DFT results

## CsCdAuS2 (Cmme), holes
HSE06+SOC results
highest power factor over relaxation time (with a coefficient of at least 100 microvolt per K, 300 K): 11 ×10¹⁰ W/(m K² s)

## triclinic Ag2CuPdBr6 (P1, triclinic)
r2SCAN+rVV10 shifted to the HSE06 gap results
refractive index at long wavelengths: 2.57
electronic permittivity: 6.60
refractive index at 589 nm: 2.84
birefringence at long wavelengths: 0.473
birefringence at 589 nm: 1.676
onset of direct absorption at 1 per μm: 1.44 eV

## tetragonal CrPd15Sb4 (P4/mmm, tetragonal)
DFT-r2SCAN results
states at the Fermi level per eV per atom of its element (Cr 3d): 0.81
states at the Fermi level per eV per atom of its element (Pd 4d): 0.29
states at the Fermi level per eV per atom of its element (Sb 5s): 0.038
states at the Fermi level per eV per atom of its element (Sb 5p): 0.49

## rhombohedral Ba2NiTe3O12 (R-3m, rhombohedral)
r2SCAN+U results
energy above hull: 52 meV/atom
density: 5.81 g/cm³
formation energy with spin-orbit coupling: -1.707 eV/atom

## Hf2AlC MAX phase (P63/mmc), on the lattice of Hf2GaC
DFT-PBEsol results
lowest optical phonon at the zone centre (negative if imaginary): 57.33 cm⁻¹

## orthorhombic Na2PbAt4 (Cmmm, orthorhombic)
r2SCAN+rVV10 results
energy above hull: 4 meV/atom
density: 6.48 g/cm³
formation energy with spin-orbit coupling: -0.826 eV/atom

## 2D heterostructure MoSTe/PtSTe
r2SCAN+rVV10 with HSE06 band edges results
electron barrier from the lower sheet into the upper: 0.389 eV

## orthorhombic Sc6MgIn5 (Immm, orthorhombic)
DFT-r2SCAN results
states at the Fermi level: 0.58 per eV per atom